{"compound": "Ba2SrIn", "space_group": "#99", "method": "r²SCAN", "calculated band-gap energy [eV]": 0.00}
{"compound": "Au2Sb3", "space_group": "#166", "method": "r2SCAN+D4", "calculated band-gap energy [eV]": 0.00}
{"compound": "Tl2TbErSe4", "space_group": "P2/m", "method": "HSE", "remark": "4f levels left out", "calculated band-gap energy [eV]": 1.66}
{"compound": "SrZrSeO6", "space_group": "#149", "system": "cell parameters taken from SrZrTeO6", "method": "TASK", "calculated band-gap energy [eV]": 3.19}